DFT results

| crystal | space group | method | average of the 4 shortest interatomic distances from the In site [Å] |
|---|---|---|---|
| Ga<sub>4</sub>In<sub>4</sub>As<sub>6</sub>BiSb | No. 6 | r2SCAN meta-GGA | 2.680 |